spinel ZnGa2O4 (space group Fd-3m), partner: Ni(111)
functional: a learned potential, on a structure that it relaxed and DFT didn't
W_ad on Ni(111) (MLIP energies and geometry, not DFT-relaxed): 1.27 J m-2
MLIP wetting ratio with Ni(111) (MLIP-relaxed structure, no DFT relaxation): 0.27
interfacial energy γ_int against Ni(111) computed and optimized with a machine learning interatomic potential without DFT optimization: 2.67 J m-2